Calculated properties

* NiZnMg₃₀O₃₂ in P4/mmm: r2SCAN+U hull distance 4 meV per atom, mass density 3.81 g/cm^3
* Ca₂Ba₂Sb₂S in I4/mmm: r2SCAN+rVV10 hull distance 0.0 meV per atom, cohesion energy 4.15 eV atom⁻¹, mass density 4.28 g/cm^3, ΔHf (incl. SOC) -1.641 eV atom⁻¹